First-principles data

Q: What does DFT-PBE give for β-O3Te?
A: The unit cell volume (hexagonal axes, Z = 6) is 304.2 Å³.

Q: What does DFT-HSE06 give for AsSn (space group R-3m)?
A: The volume of the conventional unit cell (hexagonal axes, Z = 6) is 365.0 Å³.

Task: estimate the DFT-PBEsol result for NbO8Sc2Ta (space group P2).
Answer: unit cell volume 138.8 Å³ and number of atoms in the cell 12

Task: estimate the rMS-RPBEl result for IrO6Ta2 (space group P-3m1).
Answer: conventional cell volume 95.11 Å³ and number of atoms in the cell 9

Q: What does BLYP give for AgAl2Ti (space group R3m)?
A: The volume of the unit cell (hexagonal axes) is 213.3 Å³ and the number of atoms in the cell is 12.

Task: estimate the DFT-PBE result for Nb3O9Pb2Sn (space group P4/mmm).
Answer: volume of the unit cell (15 atoms) 203.2 Å³

Q: What does optB88-vdW give for F6SrZn2 (space group P-31m)?
A: The unit-cell volume is 129.8 Å³ and the number of atoms in the cell is 9.

Task: estimate the TM result for NbIr3 (space group Pm-3m).
Answer: unit cell volume 58.74 Å³, number of atoms in the cell 4 and volume per atom 14.69 Å³

Q: What does DFT-r2SCAN give for Ni7Si2Y3 (space group R-3m)?
A: The conventional cell volume (hexagonal axes) is 520.6 Å³ and the number of atoms in the cell is 36.

Task: estimate the DFT-HSE06 result for C5TiV4 (space group R-3m).
Answer: volume of the unit cell (hexagonal axes) 267.2 Å³ and number of atoms in the cell 30

Q: What does DFT-r2SCAN give for La5Co2Sn (space group I4/mcm)?
A: The cell volume (Z = 4) is 907.8 Å³.

Task: estimate the DFT-r2SCAN result for MgGaP2C2 (space group Pmm2).
Answer: cell volume V 102.4 Å³ and number of atoms in the cell 6

Task: estimate the SevenNet-l3i5+D3(BJ) (machine-learned potential) result for BaAgNaSe2 (space group Cmme).
Answer: unit cell volume (20 atoms) 526.0 Å³

Q: What does DFT-PBE give for Cu3Pt (space group Pm-3m)?
A: The unit-cell volume (Z = 1) is 52.11 Å³.

Q: What does SevenNet-l3i5 (machine-learned potential) give for NbSi6TiV (space group P2)?
A: The volume of the conventional unit cell is 125.7 Å³ and the number of formula units Z is 1.

Q: What does r2SCAN+D3(BJ) give for Sb3ScSe4Te2 (space group Pm)?
A: The cell volume is 282.7 Å³ and the number of atoms in the cell is 10.